Simulation summary

## orthorhombic AuCu2GaTe4 (No. 25)
DFT-HSE06 results
remark: doubtful: it includes the strain energy of another functional's geometry
ΔE vs. I-42m order: 0.948 meV atom⁻¹

## cubic AlC4CuN4 (No. 215)
DFT-r2SCAN results
remark: without LO-TO splitting
ω_max(Γ): 2273 cm⁻¹

## triclinic Ga9SrZn3 (No. 2), neutral H at an interstitial site, 26-atom cell, from the pure elements
DFT-PBEsol results
defect formation energy: 0.27 eV

## alpha-quartz silica, complex of F on the O site and Mg on the Si site
DFT-HSE06 results
remark: shallow levels aren't counted
most negative thermodynamically stable charge state: -1 e

## lithium (110) on a Zr2Ni (211) substrate
r2SCAN+rVV10 results
work of separation (WoS): 1.80 J/m²
minimum interfacial distance: 2.45 angstrom
Φ(Li) − Φ(Zr2Ni): -0.739 eV

## HoNi4As2 (P42/mnm)
DFT-r2SCAN results
phonon energy at 50% accumulation of the 77 K electrical resistivity: 16 meV

## titanium dioxide(B), Al on the Ti site, site 4i at 0.19 0 0.78
r2SCAN with HSE06 band edges results
remark: further charges may be stable
PL FWHM (300 K, electron capture, initial charge 0): 0.77 eV

## triclinic InOY3 (No. 1)
r2SCAN+rVV10 results
elastic constant C11: 111 GPa
elastic constant C12: 43.5 GPa
elastic constant C13: 31.8 GPa
elastic constant C22: 114 GPa
elastic constant C23: 45.5 GPa
elastic constant C33: 84.3 GPa